LDA (VWN) run on Pt₃Zn [Fmmm, #69] finished: average DOS within approximately ±0.4 eV of the Fermi level = 0.984 states/eV per atom
HSE12s run on Pt₄Se₁₀Sn [P-3m1, #164], V_Se⁰ defect (site 4 of 5), 45-atom cell finished: average DOS within approximately ±0.4 eV of the Fermi level = 0.150 states/eV per atom
SG4 run on Pt₅Rh₇ [C2/m, #12], Au_Pt defect (next to 3 Pt and 9 Rh), 6.67% Au finished: average DOS within approximately ±0.4 eV of the Fermi level = 1.533 states/eV per atom
HSE06 run on Y2SbTe [C2/m] finished: average DOS within approximately ±0.4 eV of the Fermi level = 0.357 states/eV per atom
r2SCAN+SOC run on CoGa₂Zr₆ [P-62m, #189] finished: average DOS within approximately ±0.4 eV of the Fermi level = 1.025 states/eV per atom
r2SCAN+SOC run on Ba₃O₇Ta₂ [I4/mmm, #139] finished: average DOS within approximately ±0.4 eV of the Fermi level = 0.253 states/eV per atom
rVV10 run on TaNbS4 [P-3m1], 2 + 2 superlattice finished: average DOS within approximately ±0.4 eV of the Fermi level = 0.692 states/eV per atom, Hill shear modulus = 31.03 GPa, Hill Young's modulus EH = 77.89 GPa, Poisson's ratio νH in the Hill approximation = 0.255
r2SCAN+D3(BJ) run on S₂Se₅TeZr₄ [P3m1, #156], +1.5% biaxial strain in the (0001) plane, other dimensions held (remark: doubtful) finished: average DOS within approximately ±0.4 eV of the Fermi level = 0.213 states/eV per atom